Simulation summary

compound, symmetry, case, functional, remark, result
V3CoNi4, I4/mmm, -, DFT (r2SCAN), -, bulk modulus B0 220 GPa
Sr2Zn5Sn3, P4mm, -, DFT (r2SCAN), -, mean atoms-in-molecules (AIM) charge on Sr 1.39 e; mean atoms-in-molecules (AIM) charge on Zn -0.12 e; mean atoms-in-molecules (AIM) charge on Sn -0.72 e
Cs2BiOF5, I4mm, -, DFT-PBEsol, -, lowest optical-branch frequency at the BZ center (negative for an imaginary mode) 20.17 cm⁻¹
Ba2FeF6, Cmce, "neutral iron vacancy, at the Fe-rich extreme", r2SCAN+U, "Another defect let the crystal relax to a form that is 7 meV per atom lower, so the crystal is unstable at 0 K, and these numbers are for the undistorted form", total magnetic moment change ΔM -2 Bohr magnetons